At the PBEsol level, In$_7$N$_2$P$_4$As (R3m) (ε_[11$\bar{2}$0] = -1.5%, uniaxial) shows a lowest optical phonon at the zone centre (negative if imaginary) of 26.83 cm⁻¹.
According to r²SCAN+U, NiRhTaO$_6$ (P4$_2$nm) has an electrons per atom (filled shells, O 2p) of 4.9 and a band centre from the valence band top (filled shells, O 2p) of -3.30 eV.
According to r²SCAN+rVV10, amorphous silicon-nitrogen-hydrogen (64 at.% Si, 9 at.% N and 27 at.% H, ρ = 2.093 g/cm³) (remark: a learned potential made the glass) has a harmonic heat capacity (500 K) of 1.01 J/(g K) and a harmonic heat capacity (600 K) of 1.06 J/(g K).
According to r2SCAN, Hf$_3$CoIrCuAl$_3$ (P$\bar{6}$) has a mean Bader basin volume (Hf) of 13.9 Å³, a mean Bader basin volume (Co) of 19.7 Å³, a mean Bader basin volume (Ir) of 28.4 Å³, a mean Bader basin volume (Cu) of 23.5 Å³ and a mean Bader basin volume (Al) of 10.6 Å³.
At the r²SCAN+D4 level, Na$_3$Ba$_2$CaP$_2$Bi (Amm2) shows a lowest optical phonon at the zone centre (negative if imaginary) of 60.42 cm⁻¹.
At the r²SCAN+rVV10 level, RbLuZnS$_3$ (Cmcm) shows a shear modulus of 23.1 GPa, a Young's modulus of 56.9 GPa, a Poisson ratio of 0.23, a density of 4.80 g/cm³, a hydrostatic bulk modulus of 33.4 GPa and a universal anisotropy index of 1.9.
According to vdW-DF3-opt2, K2AgSbO4 (I-4) (+2% biaxial strain in the (001) plane) has an energy relative to the unstrained cell of 3.350 meV/atom and a mean in-plane stress, positive in tension of 1.631 GPa.
According to r2SCAN, Sc$_6$Ru$_5$Pt (Cmmm) has an elastic constant (C44) of 52.8 GPa, an elastic constant (C55) of 53.4 GPa and an elastic constant (C66) of 88.9 GPa.
According to PET-OMat-S (machine-learned potential), Ga$_2$AlIn$_4$P$_7$ (Imm2) has a formation energy of -0.33 eV per atom.
At the r2SCAN level, Sc$_2$MgPt$_4$Ga (R$\bar{3}$m) shows a plasma frequency of 6.09 eV, a rms Fermi velocity of 7.42 ×10⁵ m/s and a resistivity times mean free path of 10.1 ×10⁻¹⁶ Ω m².
According to HSE06, Po vacancy in GaPoBr (P21/c) has a transition level above valence band (+2/0) of 0.72 eV and a transition level below conduction band (+2/0) of 1.47 eV.
At the r²SCAN+rVV10 level, C$_{14}$H$_{14}$CdN$_2$O$_5$ (P$\bar{1}$) shows an elastic constant (C45) of 4.4 GPa, an elastic constant (C46) of -3.9 GPa and an elastic constant (C56) of -1.7 GPa.